[HSE06 hybrid DFT] monoclinic Mg2Ta2O7 (C2/m): electron effective mass m* = 1.79 m_e
[DFT (PBEsol)] Sn3As4 (P-43m), at 2 GPa: electron effective mass m* = 0.24 m_e